DFT results

We ran r2SCAN+rVV10 with HSE06 band edges on orthorhombic ScAlN2(110) [wurtzite (10-10)] on top of orthorhombic Sr2Ta2O7(010) and found that its valence offset (film less substrate) is 3.47 eV and its conduction offset (film less substrate) is 3.32 eV.

When triclinic C18H8B2N4O4 (space group P-1, No. 2) is calculated with r2SCAN+rVV10, the field gradient Vzz (B) is 2.85 ×10²¹ V/m², the field gradient's asymmetry (B) is 0.85, the quadrupole coupling size (B) is 2.79 MHz and the highest NQR line (B) is 1.56 MHz.